| Compound | Space group | Theory | Volume of the conventional unit cell (12 atoms) [Å³] |
|---|---|---|---|
| ordered Si₀.₅Ge₀.₅O₂ | P2₁, no. 4 | DFT-PBEsol | 187.2 |